Simulation summary

* MgAgCrF6 (P321): PBE+U unit-cell volume 346.1 Å³, number of atoms in the cell 27
* rhombohedral Ga₄AsBi₃ (R3m, no. 160): SevenNet-l3i5 (machine-learned potential) cell volume (hexagonal axes, Z = 3) 743.0 Å³, volume per atom 30.96 Å³
* tetragonal NbZn₂Ga (P4/mmm, no. 123): r2SCAN cell volume (4 atoms) 59.88 Å³
* tetragonal AgInSiSe₄ (I4̄, no. 82): r²SCAN+rVV10 unit-cell volume 354.9 Å³, number of atoms in the cell 14, volume per atom 25.35 Å³
* rhombohedral ZrNb₄ (R3̄m, no. 166): BLYP unit cell volume (hexagonal axes) 295.7 Å³, number of atoms in the cell 15
* LaCuOS (P4/nmm): HSE06+D3 unit cell volume 128.6 Å³, number of formula units Z 2, volume per atom 16.08 Å³
* orthorhombic ScRhZn (Cmcm, no. 63): r2SCAN cell volume V (12 atoms) 198.5 Å³, volume per atom 16.54 Å³
* monoclinic PtAgSb₆ (C2/m, no. 12): r²SCAN+rVV10 conventional cell volume (32 atoms) 888.0 Å³
* rhombohedral Al₂PAs (R3m, no. 160): PET-MAD-S 1.6+D3(BJ) (machine-learned potential) cell volume V (hexagonal axes) 256.6 Å³, number of atoms in the cell 12, volume per atom 21.38 Å³
* trigonal VCrN (P3̄1m, no. 162): r2SCAN unit cell volume (18 atoms) 177.9 Å³
* In2Al2GeTe4 (C2): r²SCAN+rVV10 volume of the conventional unit cell (Z = 2) 570.4 Å³, volume per atom 31.69 Å³
* monoclinic C₁₅H₂₂O₂ (C2, no. 5): r²SCAN+rVV10 volume of the unit cell 1256 Å³, number of atoms in the cell 156
* RbB6 (Pm-3m): r2SCAN conventional cell volume (Z = 1) 77.42 Å³
* hexagonal Pd₂Te (P6₃/mmc, no. 194): LDA unit cell volume (6 atoms) 110.1 Å³, volume per atom 18.35 Å³
* hexagonal HgBe₂S₃ (P6₃mc, no. 186): RPBE unit-cell volume (Z = 2) 219.2 Å³
* tetragonal Fe₆GaGe (P4/mmm, no. 123): PBEsol volume of the unit cell 92.86 Å³, number of formula units Z 1